According to r²SCAN+rVV10 with HSE06 band edges, Mg₂SnSiAs₄ (I4̄) has a p-type limit of EF − EV of 0.44 eV and an n-type Fermi-level limit below the conduction band edge of 0.25 eV.
According to r2SCAN, the (210) surface of cesium difluorophosphate (Pnma) has a surface energy of 0.1 J m-2.
According to r2SCAN, the 121Sb Mössbauer parameters of Er₄Rh₇Sb₆ (Im3̄m) has a chemical isomer shift of antimony with respect to InSb of 1.68 mm/s, a quadrupolar coupling constant at the Sb nucleus of -3.87 mm/s, an antimony electric field gradient (Vzz) of 8.84 ×10²¹ V/m² and an EFG asymmetry (Sb) of 0.00.
At the r²SCAN+rVV10 with HSE06 band edges level, a Mg(In) center in Ba₃InSe₄Br (I4/mcm) shows a trap level Et − Ev (0/1+) of 0.57 eV, a trap depth Ec − Et (0/1+) of 2.58 eV, a trap level Et − Ev (1-/0) of 0.67 eV and a trap depth Ec − Et (1-/0) of 2.48 eV.
According to r2SCAN, Co₄Ni (Immm) has a total magnetic moment per atom of 1.6 Bohr magnetons per atom.
According to r2SCAN, Tm6ReO12 (R-3) has a rhenium electric field gradient (Vzz) of -19.8 ×10²¹ V/m², an EFG asymmetry (Re) of 0.00, an absolute value of the nuclear quadrupole coupling constant of rhenium of 929 MHz and a highest zero-field quadrupole resonance frequency of the Re nuclei of 279 MHz.
At the r²SCAN+rVV10 level, C₉H₁₁N₃O₂ (P1̄) shows a splitting of the top two valence bands of 0.02 eV.
At the hybrid HSE06, quasi-harmonic to first order level, PrEu₂TaO₆ (P2₁/c) shows an αL (directional avg., 300 K, HSE06) of 8.3 10⁻⁶/K, a mean linear thermal expansion coefficient from 300 to 1000 K calculated with HSE06 of 9.2 10⁻⁶/K, a thermodynamic Grüneisen parameter at 300 K calculated with the HSE06 hybrid functional of 1.45 and a HSE06 thermal pressure coefficient at 300 K of 3.36 MPa/K.